Computed values

Task: estimate the r²SCAN result for Ba2Mg3ZnGe4 (space group P-4m2, #115).
Answer: number of 4p electrons per germanium atom in filled states 3.9 and mean energy of the filled germanium 4p states measured from the Fermi level -1.99 eV

Q: What does r²SCAN give for Ta2W (space group P-3m1, #164)?
A: The number of 5d electrons per tantalum atom in filled states is 4.0, the mean energy of the filled tantalum 5d states measured from the Fermi level is -2.03 eV, the number of 5d electrons per tungsten atom in filled states is 5.0 and the mean energy of the filled tungsten 5d states measured from the Fermi level is -2.11 eV.

Task: estimate the r²SCAN result for TaNb2Ir (space group Ama2, #40).
Answer: number of 5d electrons per tantalum atom in filled states 3.9, mean energy of the filled tantalum 5d states measured from the Fermi level -2.54 eV, number of 4d electrons per niobium atom in filled states 4.2, mean energy of the filled niobium 4d states measured from the Fermi level -2.51 eV, number of 5d electrons per iridium atom in filled states 7.8 and mean energy of the filled iridium 5d states measured from the Fermi level -3.65 eV

Q: What does r²SCAN give for RuNbO4 (space group I41md, #109)?
A: The number of 4d electrons per ruthenium atom in filled states is 6.2, the mean energy of the filled ruthenium 4d states measured from the Fermi level is -2.98 eV, the number of 4d electrons per niobium atom in filled states is 2.6, the mean energy of the filled niobium 4d states measured from the Fermi level is -5.41 eV, the number of 2p electrons per oxygen atom in filled states is 4.8 and the mean energy of the filled oxygen 2p states measured from the Fermi level is -4.83 eV.

Q: What does r²SCAN give for molybdenum iron boride (space group P4/mbm, #127)?
A: The number of 4d electrons per molybdenum atom in filled states is 5.2, the mean energy of the filled molybdenum 4d states measured from the Fermi level is -3.69 eV, the number of 3d electrons per iron atom in filled states is 6.6, the mean energy of the filled iron 3d states measured from the Fermi level is -3.29 eV, the number of 2p electrons per boron atom in filled states is 2.5 and the mean energy of the filled boron 2p states measured from the Fermi level is -4.85 eV.

Q: What does r²SCAN+rVV10 give for Cs2GeSe4 (space group C2/m, #12)?
A: The number of 5p electrons per cesium atom in filled states is 6.0, the centroid of the occupied Cs 5p PDOS (E_VBM = 0) is -7.92 eV, the number of 4s electrons per germanium atom in filled states is 1.3, the centroid of the occupied Ge 4s PDOS (E_VBM = 0) is -9.35 eV, the number of 4p electrons per germanium atom in filled states is 2.3 and the number of 4p electrons per selenium atom in filled states is 4.6.

Q: What does r²SCAN give for lacunar spinel GaTi4S8?
A: The number of 4s electrons per gallium atom in filled states is 1.0, the mean energy of the filled gallium 4s states measured from the Fermi level is -9.02 eV, the number of 4p electrons per gallium atom in filled states is 1.6, the number of 3d electrons per titanium atom in filled states is 2.7, the mean energy of the filled titanium 3d states measured from the Fermi level is -3.15 eV and the number of 3p electrons per sulfur atom in filled states is 4.6.

Q: What does r²SCAN give for TaMnGa (space group Imma, #74)?
A: The number of 5d electrons per tantalum atom in filled states is 4.1, the mean energy of the filled tantalum 5d states measured from the Fermi level is -2.07 eV, the number of 3d electrons per manganese atom in filled states is 5.6, the mean energy of the filled manganese 3d states measured from the Fermi level is -3.05 eV, the number of 4s electrons per gallium atom in filled states is 1.1 and the mean energy of the filled gallium 4s states measured from the Fermi level is -7.83 eV.

Task: estimate the r²SCAN result for Sc2RhGe2 (space group C2/m).
Answer: number of 3d electrons per scandium atom in filled states 1.8, mean energy of the filled scandium 3d states measured from the Fermi level -2.04 eV, number of 4d electrons per rhodium atom in filled states 8.4, mean energy of the filled rhodium 4d states measured from the Fermi level -2.90 eV, number of 4s electrons per germanium atom in filled states 1.4 and mean energy of the filled germanium 4s states measured from the Fermi level -9.18 eV

Task: estimate the r²SCAN+U result for Ni5HfO4(BO3)2 (space group Pnma, #62).
Answer: number of 3d electrons per nickel atom in filled states 8.2, centroid of the occupied Ni 3d PDOS (E_VBM = 0) -2.79 eV, number of 5d electrons per hafnium atom in filled states 1.7, centroid of the occupied Hf 5d PDOS (E_VBM = 0) -4.40 eV, number of 2p electrons per boron atom in filled states 1.0 and centroid of the occupied B 2p PDOS (E_VBM = 0) -5.57 eV

Task: estimate the r²SCAN result for Nb11Co4Ir9 (space group Cmmm, #65).
Answer: number of 4d electrons per niobium atom in filled states 4.2, mean energy of the filled niobium 4d states measured from the Fermi level -3.03 eV, number of 3d electrons per cobalt atom in filled states 7.8, mean energy of the filled cobalt 3d states measured from the Fermi level -2.31 eV, number of 5d electrons per iridium atom in filled states 7.9 and mean energy of the filled iridium 5d states measured from the Fermi level -3.46 eV

Task: estimate the r²SCAN result for La2MnRh3As4 (space group P-4m2, #115).
Answer: number of 5d electrons per lanthanum atom in filled states 2.2, mean energy of the filled lanthanum 5d states measured from the Fermi level -2.82 eV, number of 4f electrons per lanthanum atom in filled states 0.2, mean energy of the filled lanthanum 4f states measured from the Fermi level -1.86 eV, number of 3d electrons per manganese atom in filled states 5.5 and mean energy of the filled manganese 3d states measured from the Fermi level -3.33 eV

Task: estimate the r²SCAN result for Sc6AlBi2 (space group P-62m, #189).
Answer: number of 6p electrons per bismuth atom in filled states 4.1 and mean energy of the filled bismuth 6p states measured from the Fermi level -3.30 eV

Task: estimate the r²SCAN+rVV10 result for K3CaCe2S6 (space group C2/m, #12).
Answer: number of 3p electrons per potassium atom in filled states 6.0, mean energy of the filled potassium 3p states measured from the Fermi level -13.74 eV, number of 5d electrons per cerium atom in filled states 2.0, number of 4f electrons per cerium atom in filled states 1.1, mean energy of the filled cerium 4f states measured from the Fermi level -0.91 eV and number of 3p electrons per sulfur atom in filled states 4.9

Task: estimate the r²SCAN+rVV10 result for C5H4O3N2 (space group Cmc21).
Answer: number of 2p electrons per carbon atom in filled states 2.3, centroid of the occupied C 2p PDOS (E_VBM = 0) -5.87 eV, number of 1s electrons per hydrogen atom in filled states 0.6, centroid of the occupied H 1s PDOS (E_VBM = 0) -6.91 eV, number of 2p electrons per oxygen atom in filled states 4.6 and centroid of the occupied O 2p PDOS (E_VBM = 0) -2.99 eV

Q: What does r²SCAN give for ordered W0.8125Mo0.1875 (space group Amm2, #38)?
A: The number of 5d electrons per tungsten atom in filled states is 4.9, the mean energy of the filled tungsten 5d states measured from the Fermi level is -3.23 eV, the number of 4d electrons per molybdenum atom in filled states is 5.2 and the mean energy of the filled molybdenum 4d states measured from the Fermi level is -3.14 eV.